DFT results

Q: What does PBEsol give for Pd3TaTi2Ge3 (space group Amm2)?
A: The conventional cell volume is 276.0 Å³ and the number of atoms in the cell is 18.

Q: What does MACE-MPA-0 (machine-learned potential) give for CdTiN2 (space group I-42d)?
A: The conventional cell volume (Z = 4) is 225.8 Å³ and the volume per atom is 14.11 Å³.

Q: What does PBEsol give for BiCaS3 (space group C2/m)?
A: The unit-cell volume (Z = 4) is 526.6 Å³ and the volume per atom is 26.33 Å³.

Q: What does r²SCAN+U+rVV10 give for MoAg3Br2Cl6 (space group C2/m)?
A: The conventional cell volume is 578.6 Å³, the number of atoms in the cell is 24 and the volume per atom is 24.11 Å³.